Calculated properties

r2SCAN+rVV10 predicts that Ba3InAs3 (Pnma) has a total magnetic moment per formula unit of 0.00 μB.
r2SCAN gives LiSr2Co8Al6Si2 (P4/mmm) a magnetic moment per formula unit of 0.00 μB.
r2SCAN gives BaLa₄Si₃O₁₃ (P6₃) a total magnetic moment of 0.00 μB per formula unit.
r2SCAN predicts that KBaTaO₄ (I4mm) has a net magnetic moment of 0.00 μB per formula unit.
WC predicts that Ba₂LaFeO₆ (Fm-3m) (remark: not the ground state) has a magnetic moment of 3.0 μB per formula unit.
HSE06 predicts that Cs₃CdGaTe₄ (P2₁2₁2₁) has a net magnetisation per formula unit of 0.00 μB.
r2SCAN+rVV10 gives In₃AsS₆ (P-1) a net magnetisation per formula unit of 0.00 μB.
r2SCAN+rVV10 predicts that HgZn₂Te₃ (Imm2) has a net moment of 0.00 μB/formula unit.
r2SCAN gives HfMnAs2 (P-6m2) a net magnetisation of 0.00 μB per formula unit.
r2SCAN+SOC predicts that MnAl (Pm-3m) (remark: another spin order may be lower) has a net magnetic moment of 3.20 μB per formula unit.
r2SCAN+D4 gives PbO-type FeSe (remark: in its own antiferromagnetic order) a magnetic moment of 0.00 μB per formula unit.
r2SCANh gives Ba₇YCu₁₆O₁₆ (I-42m) a magnetic moment of 0.00 μB/formula unit.